| compound | symmetry | method | result |
|---|---|---|---|
| iridium(III) sulfide (Ir<sub>2</sub>S<sub>3</sub>) | Pbcn | revPBE+D3 | unit cell volume 306.8 Å³; number of formula units Z 4 |
| SrPtF<sub>6</sub> (strontium platinum fluoride) | R-3m | SevenNet-0 (machine-learned potential) | unit cell volume (hexagonal axes, 24 atoms) 336.8 Å³ |
| SrPdPtIn<sub>2</sub> intermetallic | P4/nmm | r2SCAN | unit cell volume (Z = 2) 234.2 Å³; volume per atom 23.42 Å³ |
| BaSrPdGa | R3m | PBEsol | unit cell volume (hexagonal axes) 416.5 Å³; number of formula units Z 3; volume per atom 34.71 Å³ |
| MnFe<sub>6</sub>ZnC (manganese iron zinc carbide) | I-4m2 | r2SCAN | unit cell volume (18 atoms) 207.4 Å³ |
| Sb<sub>8</sub>TeSe<sub>2</sub> | C2/m | rev-vdW-DF2 | unit cell volume (22 atoms) 661.5 Å³ |
| In6PAs3Sb2 | P3m1 | PBE | unit cell volume 372.2 Å³; number of formula units Z 1 |
| HfTeF<sub>2</sub> | P4/mmm | PBE | unit cell volume (Z = 1) 94.83 Å³ |
| PbInSnTe3 | P3m1 | r2SCAN+rVV10 | unit cell volume (6 atoms) 190.1 Å³ |
| CrNiAl<sub>2</sub> intermetallic | P4/mmm | MS0 | unit cell volume (Z = 1) 50.74 Å³ |
| B1 calcium oxide | - | LDA | unit cell volume (8 atoms) 105.2 Å³; volume per atom 13.15 Å³ |
| Ga<sub>4</sub>P<sub>3</sub>N | Cm | r2SCAN | unit cell volume 285.5 Å³; number of atoms in the cell 16 |
| Gd<sub>2</sub>Be<sub>2</sub>O<sub>4</sub>Te | C222 | PBE | unit cell volume 255.1 Å³; number of atoms in the cell 18; volume per atom 14.17 Å³ |
| ZnPbSeTe | P3m1 | PBEsol | unit cell volume (12 atoms) 389.9 Å³; volume per atom 32.49 Å³ |
| MnIr2O5 | C2/m | r2SCAN+U | unit cell volume (96 atoms) 1067 Å³; volume per atom 11.11 Å³ |
| SrYAu<sub>2</sub>Zn<sub>2</sub> intermetallic | P-3m1 | BEEF-vdW | unit cell volume 143.3 Å³; number of formula units Z 1 |